{"compound": "orthorhombic BiCs2Sb", "space_group": "#19", "method": "r2SCAN+rVV10", "calculated E_g [eV]": 0.70}
{"compound": "LiTlZnSe2", "space_group": "C2/m", "method": "DFT-HSE06", "calculated E_g [eV]": 2.18}
{"compound": "Ca3SnH2", "space_group": "Cmcm", "method": "DFT-HSE06", "calculated E_g [eV]": 0.55}
{"compound": "CsLaTiS4", "space_group": "P212121", "method": "r2SCAN+rVV10", "calculated E_g [eV]": 2.63}
{"compound": "cubic Ga4Ir3Ru", "space_group": "#229", "method": "DFT-r2SCAN", "calculated E_g [eV]": 0.00}
{"compound": "Ag2InCl3", "space_group": "Immm", "method": "DFT-PBEsol", "calculated E_g [eV]": 1.60}
{"compound": "Cs3RbSe2", "space_group": "P-4m2", "method": "DFT-PBEsol", "calculated E_g [eV]": 1.75}
{"compound": "trigonal AlSc2N3", "space_group": "#164", "system": "+1.6% biaxial strain parallel to (0001)", "method": "sX-LDA", "calculated E_g [eV]": 1.20}
{"compound": "monoclinic C12H6N4", "space_group": "#14", "method": "DFT-HSE06", "calculated E_g [eV]": 4.14}
{"compound": "Ca2Sb2O7", "space_group": "Fd-3m", "method": "DFT-r2SCAN", "calculated E_g [eV]": 0.56, "experiment": "Ca2Sb2O7 (Imma): band gap = 4.02 eV"}
{"compound": "orthorhombic CuAsTe3", "space_group": "#36", "method": "DFT-HSE06", "calculated E_g [eV]": 0.26}
{"compound": "hexagonal Cd2PdMg6", "space_group": "#189", "method": "DFT-r2SCAN", "calculated E_g [eV]": 0.00}